Task: estimate the r²SCAN result for SrCuZn (P-6m2).
Answer: width of hyperbolic range 0.00 eV and mean interband ε2 from 800 to 2500 nm 21

Q: What does r²SCAN give for intermetallic Mg2NiRh (P4/mmm, #123)?
A: The width of hyperbolic range is 0.00 eV and the mean interband ε2 from 800 to 2500 nm is 37.

Q: What does r²SCAN give for Cu3Te4 (C2/m)?
A: The width of hyperbolic range is 0.00 eV and the mean interband ε2 from 800 to 2500 nm is 46.

Q: What does r²SCAN give for iron silicide (Fe3Si) (I4/mmm, #139)?
A: The width of hyperbolic range is 0.00 eV and the mean interband ε2 from 800 to 2500 nm is 49.

Q: What does r²SCAN give for Mg4NiGa3 (Pmm2)?
A: The width of hyperbolic range is 0.00 eV and the mean interband ε2 from 800 to 2500 nm is 41.

Q: What does r²SCAN give for Hf4NiZn (P4/mcc)?
A: The width of hyperbolic range is 0.00 eV and the mean interband ε2 from 800 to 2500 nm is 49.

Q: What does r²SCAN give for calcium rhodium silver silicide (Ca2Rh5AgSi2) (P4/mbm, #127)?
A: The width of hyperbolic range is 0.00 eV and the mean interband ε2 from 800 to 2500 nm is 26.

Q: What does r²SCAN give for CaNi4GeP2 (P4/mmm)?
A: The width of hyperbolic range is 0.00 eV and the mean interband ε2 from 800 to 2500 nm is 29.

Q: What does r²SCAN give for intermetallic ScNi2Ga (P63/mmc, #194)?
A: The width of hyperbolic range is 0.00 eV and the mean interband ε2 from 800 to 2500 nm is 27.

Q: What does r²SCAN give for copper aluminum silicide (Cu8AlSi2) (Immm, #71)?
A: The width of hyperbolic range is 0.00 eV and the mean interband ε2 from 800 to 2500 nm is 39.

Task: estimate the r²SCAN result for Cu5InSi (P4/mmm).
Answer: width of hyperbolic range 0.00 eV and mean interband ε2 from 800 to 2500 nm 18

Task: estimate the r²SCAN result for intermetallic Ag5In2Ga2 (C2/m, #12).
Answer: width of hyperbolic range 0.00 eV and mean interband ε2 from 800 to 2500 nm 50

Q: What does r²SCAN give for hafnium nitride (Hf2N) (R-3m, #166)?
A: The width of hyperbolic range is 0.00 eV and the mean interband ε2 from 800 to 2500 nm is 27.

Q: What does r²SCAN give for lanthanum ruthenium palladium carbide (La2RuPdC) (P4/mmm, #123)?
A: The width of hyperbolic range is 0.00 eV and the mean interband ε2 from 800 to 2500 nm is 22.

Q: What does r²SCAN give for intermetallic CaHfAu4 (P4/mmm, #123)?
A: The width of hyperbolic range is 0.00 eV and the mean interband ε2 from 800 to 2500 nm is 26.

Q: What does r²SCAN give for YZnGa (P-6m2)?
A: The width of hyperbolic range is 0.00 eV and the mean interband ε2 from 800 to 2500 nm is 19.

Q: What does r²SCAN give for CuAuO2 (P63/mmc)?
A: The width of hyperbolic range is 0.00 eV and the mean interband ε2 from 800 to 2500 nm is 15.

Task: estimate the r²SCAN result for intermetallic Sc3PdCu8 (P3m1, #156).
Answer: width of hyperbolic range 0.00 eV and mean interband ε2 from 800 to 2500 nm 48

Q: What does r²SCAN give for strontium iridium silicide (Sr3Ir4Si4) (Immm, #71)?
A: The width of hyperbolic range is 0.00 eV and the mean interband ε2 from 800 to 2500 nm is 33.

Task: estimate the r²SCAN result for scandium telluride (Sc8Te) (P-62m, #189).
Answer: width of hyperbolic range 0.03 eV and mean interband ε2 from 800 to 2500 nm 21

Q: What does r²SCAN give for NaAg2Cd4 (I4/mmm)?
A: The width of hyperbolic range is 0.00 eV and the mean interband ε2 from 800 to 2500 nm is 49.

Q: What does r²SCAN give for magnesium iridium platinum silicide (Mg2Ir3PtSi4) (P-4m2, #115)?
A: The width of hyperbolic range is 0.00 eV and the mean interband ε2 from 800 to 2500 nm is 38.

Q: What does r²SCAN give for intermetallic Ti2Ni2CuAl5 (P4/mbm, #127)?
A: The width of hyperbolic range is 0.00 eV and the mean interband ε2 from 800 to 2500 nm is 46.

Q: What does r²SCAN give for intermetallic Mg2Ni3Cu (R-3m, #166)?
A: The width of hyperbolic range is 0.00 eV and the mean interband ε2 from 800 to 2500 nm is 37.

Q: What does r²SCAN give for Y2MgNi2 (Cmmm)?
A: The width of hyperbolic range is 0.00 eV and the mean interband ε2 from 800 to 2500 nm is 36.

Q: What does r²SCAN give for intermetallic Sc4MgGa5 (P4/mmm, #123)?
A: The width of hyperbolic range is 0.00 eV and the mean interband ε2 from 800 to 2500 nm is 39.

Task: estimate the r²SCAN result for intermetallic Na2PdIn8 (P4/mmm, #123).
Answer: width of hyperbolic range 0.00 eV and mean interband ε2 from 800 to 2500 nm 61

Q: What does r²SCAN give for LaScS2 (R3m)?
A: The width of hyperbolic range is 0.00 eV and the mean interband ε2 from 800 to 2500 nm is 37.

Q: What does r²SCAN give for intermetallic ScZnInGa (Pmmm, #47)?
A: The width of hyperbolic range is 0.00 eV and the mean interband ε2 from 800 to 2500 nm is 25.

Q: What does r²SCAN give for intermetallic MgZnAl3 (P21/m, #11)?
A: The width of hyperbolic range is 0.00 eV and the mean interband ε2 from 800 to 2500 nm is 98.

Q: What does r²SCAN give for Lu5Pt3 (P63/mcm)?
A: The width of hyperbolic range is 0.00 eV and the mean interband ε2 from 800 to 2500 nm is 42.

Q: What does r²SCAN give for intermetallic CaPt2Sn2 (P21/m, #11)?
A: The width of hyperbolic range is 0.00 eV and the mean interband ε2 from 800 to 2500 nm is 42.